Simulation summary

tetragonal Al2MgTe4 (#121) | r2SCAN+rVV10 | 1D u_rms(Mg) at 298 K: 0.131 Å | 1D u_rms(Al) at 298 K: 0.117 Å | 1D u_rms(Te) at 298 K: 0.116 Å